Computed values

Compound & Symmetry & System & Theory & Remark & Result & observed \\
\hline
CsAg2Br2Cl & Cmcm & - & r²SCAN+rVV10 & - & electron m* (∥ b) 0.37 m_e; electron effective mass along the a axis 0.39 m_e; electron effective mass along the c axis 0.42 m_e & - \\
InP & P42/mnm & (001) surface, 10.4 Å film & WC & doubtful: it includes the strain energy of another functional's geometry & surface energy per unit area 0.69 J/m² & InP (F-43m): surface energy = 0.86 J/m² ((110) face, fracture surface energy) \\
ZnSb2O4 & P42/mbc & F on O's site, site 8h at 0.14 0.4 0 & r²SCAN with HSE06 band edges & - & PL band width W(300 K) for hole capture by the 0 state 0.44 eV & - \\
Zn₂NiFe₃O₈ & C2/m & - & r²SCAN+U & - & formation energy from the elements -1.57 eV/atom & - \\
Ba₅Ru₂O₁₀ & C222₁ & - & r2SCAN & without LO-TO splitting & highest optical phonon frequency at Γ 734 cm^-1 & - \\
ScSi contact on AlGaN₂(0001) & - & - & r2SCAN & - & interfacial energy -0.20 J/m² & - \\
half-Heusler YPdBi & - & positive charge carriers (holes) & HSE06+SOC & - & thermopower at 900 K for a doping level of 1e+18 cm⁻³ -15 μV K⁻¹; thermopower at 900 K for a doping level of 1e+19 cm⁻³ 7 μV K⁻¹; thermopower at 900 K for a doping level of 1e+20 cm⁻³ 104 μV K⁻¹ & - \\
(100)-oriented Ga₂BAs₃ surface & I-4m2 & 3.8-Å-thick slab & r2SCAN & - & surface energy per unit area 0.57 J/m² & - \\
PmPo & Fm-3m & - & r²SCAN+rVV10 & - & L* (CIELAB colour) 48; CIELAB a* 19; b* -9; C* value in CIELAB color space 21 & - \\
BaMgAsCl & P4/nmm & - & r2SCAN & without LO-TO splitting & highest optical phonon frequency at Γ 287 cm^-1 & - \\
RbNaZn2As2 & P4mm & - & r2SCAN & - & atomic volume 24.6 Å3/atom & - \\
ScAlSi & Cmcm & - & r2SCAN & - & mean Sc Bader volume 11.5 Å^3; mean Al Bader volume 11.9 Å^3; mean Si Bader volume 28.1 Å^3 & - \\
SrCa₂Al₄ & Immm & - & r2SCAN & - & NN Al–Al separation 2.70 Å; shortest Ca–Al bond length 3.23 Å; shortest Sr–Al bond length 3.38 Å & - \\
Al₃PBiSb & P3m1 & - & PBEsol & - & lowest zone-center optical phonon frequency (negative if imaginary) 26.01 cm^-1 & - \\
(101)-oriented SrCaO₂ surface & I4₁/amd & top layer SrO, then CaO, from the bulk band edges & r2SCAN & - & surface ionisation energy 3.59 eV & - \\
Ni2Cu & C2/c & (001) surface, 4.0 Å film & PBEsol & - & surface energy per unit area 2.01 J/m² & - \\
Ag₄HfTe₄ & I-42m & positive charge carriers (holes) & r²SCAN+SOC & - & maximum S²σ/τ at 300 K for abs(S) ≥ 100 μV/K 6.7 ×10¹⁰ W/(m K² s) & - \\
Cs₂CdBr₄ & P2₁/c & - & r²SCAN+rVV10 & - & DOS effective mass md* of the conduction band 0.44 m_e; conduction-band effective DOS at 300 K 7.3e+18 cm^-3; splitting between the lowest and second-lowest conduction bands 0.50 eV; mh 2.6 m_e; valence band DOS mass 4.5 m_e; Nv at 300 K 2.4e+20 cm^-3 & - \\
Ba₂In₅P₅ & Pnma & O replacing P (OP), Wyckoff position 4c at (0.38, 0.25, 0.51), growth conditions giving the defect its lowest formation energy & r²SCAN+rVV10 with HSE06 band edges & - & formation energy (charge +1, Fermi level at VBM) 2.05 eV; formation energy (charge 0, Fermi level at VBM) 2.60 eV; formation energy (charge -1, Fermi level at VBM) 2.81 eV & - \\
C₉H₂₄CoNP₂S & P-1 & - & r²SCAN+SOC & - & valence-band spin splitting 0.00 meV; spin-splitting coefficient αVB 0.00 eV Å; magnitude of the conduction-band spin splitting 0.00 meV; spin-splitting coefficient αCB 0.00 eV Å & - \\
monoclinic ZrO₂ & P2₁/c & Ge–F complex (GeZr–FO) & HSE06 & - & M_tot (q = +1) 0 μB; M_tot (q = -1) 0 μB & - \\
Tl₃ClBr₂ & P-3m1 & - & LDA & doubtful & electron effective mass 0.27 m_e & - \\
Na₂HgNiF₆ & P2₁/c & - & r²SCAN+U & - & magnitude of CQ(Ni) 2.30 MHz; highest Ni NQR frequency 1.18 MHz & - \\
Y₂IrGa₆ & C2/m & 193Ir Mössbauer spectrum & r2SCAN & - & Ir isomer shift relative to Ir metal -0.31 mm/s & - \\